DFT results

DFT-r2SCAN predicts that Ga$_{9}$Ru$_{5}$Sr$_{2}$ (space group I4/mmm) has an optical dielectric constant (real part, 633 nm) of 7.5 and an imaginary part of the dielectric constant at a wavelength of 633 nm of 21.